trigonal SnGeTiO₆ in P312, no. 149 was studied in rigid-ion Morse (force field), where its softest optical mode frequency at q = 0 (negative if unstable) equals 191.2 cm⁻¹. Within PET-OMat-S (machine-learned potential), CdHgZnTe3 in Pmm2 is found to have a softest optical mode frequency at q = 0 (negative if unstable) of 21.87 cm⁻¹, a mean κ_lat (T = 300 K) of 1.469 W/mK and a directionally averaged lattice thermal conductivity at 300 K without isotope scattering of 1.477 W/mK. dhcp Al (+2.25% biaxial strain parallel to (0001), zero out-of-plane strain) was studied in r²SCAN, where its softest optical mode frequency at q = 0 (negative if unstable) equals 91.84 cm⁻¹. rutile NbO2 in P42/mnm (at 2.5 GPa) was studied in SevenNet-0 (machine-learned potential), where its softest optical mode frequency at q = 0 (negative if unstable) equals 67.86 cm⁻¹.